DFT results

Bi2Si2O7 [C2/m], (110) surface, ending in O over O and Bi | r2SCAN | outward relaxation of surface O atoms relative to the slab center: -0.56 Å
ZnIrF₆(01-12) [R-3, No. 148], terminated by F over 2 F | r2SCAN | outward relaxation of surface F atoms relative to the slab center: 0.07 Å
SrRuTaO₆(0001) [P312, No. 149], terminated by half a layer of Sr over 3 O | r2SCAN | outward relaxation of surface Sr atoms relative to the slab center: -0.49 Å
TiPt₈(301) [I4/mmm, No. 139], terminated by TiPt₈ over TiPt₈ | r2SCAN | outward relaxation of surface Ti atoms relative to the slab center: -0.14 Å
Ba₂Cu₂O₅(100) [Pna2₁, No. 33], terminated by O (out of BaO) over Cu, Ba (out of BaO) and O | r2SCAN | outward relaxation of surface O atoms relative to the slab center: -0.73 Å
CaMg₂F₆(110) [C2/m, No. 12], terminated by F over F and Mg | r2SCAN | outward relaxation of surface F atoms relative to the slab center: -0.17 Å
BaRh2Ge2 [I4/mmm], (101) surface, ending in Ge over Rh | r2SCAN | outward relaxation of surface Ge atoms relative to the slab center: -0.03 Å
LaBi [Fm-3m], (100) surface, ending in LaBi over LaBi | r²SCAN+rVV10 | outward relaxation of surface La atoms relative to the slab center: -0.10 Å | outward relaxation of surface Bi atoms relative to the slab center: 0.05 Å
La₂IrO₅(121) [I4/m, No. 87], terminated by O over O and LaIrO | r2SCAN | outward relaxation of surface O atoms relative to the slab center: -0.18 Å
La₄As₂O₃S₆(100) [Iba2, No. 45], terminated by As (out of AsS) over S, S, S (out of AsS) and La | r2SCAN | outward relaxation of surface As atoms relative to the slab center: 0.24 Å
Sb₈Se₃S₉(01-1) [P-1, No. 2], terminated by 2 S over Se | r²SCAN+rVV10 | outward relaxation of surface S atoms relative to the slab center: -0.05 Å
KPO₂NH(0001) [R-3, No. 148], terminated by H (out of KH) over O, N, P, K (out of KH) and O | r2SCAN | outward relaxation of surface H atoms relative to the slab center: 0.01 Å